DFT results

[DFT-HSE06] 4H-CSi (P6_3mc), Co in an interstitial position (Co(i)): transition level above valence band (0/-1) = 2.01 eV, transition level below conduction band (0/-1) = 1.13 eV
[r2SCAN+rVV10 with HSE06 band edges] CdHgS2 (Pna2_1), native S interstitial (S(i)): transition level above valence band (+2/+1) = 0.43 eV, transition level below conduction band (+2/+1) = 0.90 eV, transition level above valence band (+1/0) = 0.57 eV, transition level below conduction band (+1/0) = 0.76 eV
[DFT-r2SCAN] bixbyite In2O3, In-site Mo (MoIn): transition level above valence band (+3/+2) = 1.06 eV, transition level above valence band (+2/+1) = 1.70 eV
[r2SCAN with HSE06 band edges] Cu2CdSiSe2S2 (C2), Al on Si's site: transition level above valence band (0/-1) = 0.10 eV, transition level below conduction band (0/-1) = 1.77 eV
[r2SCAN+rVV10 with HSE06 band edges] Se2Te (R-3m), native Te interstitial (Te(i)) (remark: further charges may be stable): transition level above valence band (+1/0) = 0.41 eV, transition level below conduction band (+1/0) = 0.00 eV
[DFT-HSE06] glassy La2Hf2O7, Hf-site B (BHf), arithmetic mean over sites (remark: this method failed its lab check; a learned potential made the glass; the carrier often lies away from the defect): transition level above valence band (0/-1) = 0.94 eV, transition level below conduction band (0/-1) = 4.39 eV
[r2SCAN with HSE06 band edges] beta-Ga2O3, O-site Si (SiO), 4i site at (0.5, 0, 0.76) (remark: further charges may be stable): transition level above valence band (+2/0) = 3.29 eV, transition level below conduction band (+2/0) = 0.89 eV
[DFT-HSE06] Bi2O3 (P2_1/c), O-site S (SO), atomic position 4e: 0.07, 0.13, 0.82: transition level above valence band (+3/+2) = 0.78 eV, transition level below conduction band (+3/+2) = 2.56 eV, transition level above valence band (+2/0) = 0.97 eV, transition level below conduction band (+2/0) = 2.36 eV
[r2SCAN with HSE06 band edges] spinel MgSc2Se4 (Fd-3m), Li on Mg's site: transition level above valence band (0/-1) = 0.06 eV, transition level below conduction band (0/-1) = 1.98 eV
[DFT-HSE06] AsCa6PSb2 (P2_1/c), Sb on the As site (SbAs): transition level above valence band (+1/0) = 0.00 eV, transition level below conduction band (+1/0) = 1.69 eV
[r2SCAN+rVV10 with HSE06 band edges] MoSSe (P-3m1), H in an interstitial position (H(i)) (remark: further charges may be stable): transition level above valence band (+1/-1) = 1.09 eV, transition level below conduction band (+1/-1) = 0.20 eV
[DFT-HSE06] diamond cubic Si (Fd-3m), defect pair of H in an interstitial position and substitutional Au (H(i)–Au(Si)) (remark: at or just beyond a band edge in HSE06): transition level above valence band (+2/+1) = -0.08 eV, transition level below conduction band (+2/+1) = 1.22 eV